Simulation summary

Calculations on the hydrogen interstitial in cadmium telluride (CdTe) with r2SCAN+rVV10 with HSE06 band edges yield a (+1/-1) CTL above the VBM of 1.15 eV and a (+1/-1) CTL below the CBM of 0.42 eV.
With r2SCAN+rVV10, we obtain for BaLa4Sb5 (space group Immm) an average Bader volume of Ba of 28.1 Å³, an average Bader volume of La of 25.0 Å³ and an average Bader volume of Sb of 46.9 Å³.
Calculations on Pt5Te6 (space group R-3m) with r2SCAN+D4 yield a bulk elastic modulus of 62 GPa.
Calculations on InGa2BAs4 (space group R3m) with DFT-PBEsol (remark: without LO-TO splitting) yield a highest-frequency Γ mode without LO–TO splitting of 613 cm^-1.
With rev-vdW-DF2, we obtain for NbMoS4 (space group P-6m2) a cell volume per atom of 18.6 Å³ per atom.
Calculations on Zn2Ge3O8(100) (space group C2/m) (Zn termination above 4 O, from the bulk band edges) with DFT-HSE06 yield a valence band maximum below the vacuum level of 7.41 eV.
Calculations on a niobium-on-copper antisite defect in Cu3NbSe2S2 (space group Cmm2) (2a site at (0, 0, 0)) with r2SCAN with HSE06 band edges yield a 0–0 transition energy for electron capture starting from charge state +1 of 1.20 eV, a Franck–Condon shift for electron capture at charge +1 of 0.05 eV, an emission maximum assuming radiative electron capture by a center of charge +1 of 1.14 eV and a 300 K emission peak width (FWHM) for capture of a CBM electron by the +1 charge state of 0.13 eV.
Calculations on substitutional fluorine on the oxygen site in Sr4RhTaO8 (space group Cmmm) (4i site at (0, 0.16, 0)) with r2SCAN with HSE06 band edges yield a (+1/0) CTL above the VBM of 2.31 eV, a (+1/0) CTL below the CBM of 1.19 eV, a (0/-1) CTL above the VBM of 2.42 eV and a (0/-1) CTL below the CBM of 1.08 eV.
Calculations on KNdSe2 (space group R-3m) with PET-OMat-S (machine-learned potential) yield a wavenumber of the lowest-lying optical phonon at the Brillouin zone centre (negative if imaginary) of 86.04 cm^-1.
With DFT-r2SCAN, we obtain for PdPtAg14 (space group Amm2) an E_f of -0.02 eV atom⁻¹.
Calculations on K2Ga2Se3 (space group C2/m) with r2SCAN+rVV10 yield a density of states effective mass for electrons of 0.28 m_e, an effective conduction band density of states (300 K) of 3.8e+18 cm⁻³, a splitting between the lowest and second-lowest conduction bands of 1.34 eV, a hole mass of 0.78 m_e, an effective hole mass for density of states calculations of 1.3 m_e and a 300 K effective density of valence-band states NV of 3.9e+19 cm⁻³.
Calculations on Na3BiO3 (space group I-43m) with DFT-r2SCAN yield a largest linear electro-optic coefficient of 0.19 pm/V, a maximum electro-optic figure of merit n³r of 1.18 pm/V, a maximum n³r/ε with ε along the applied field of 0.18 pm/V and an index of refraction (n) of 1.824.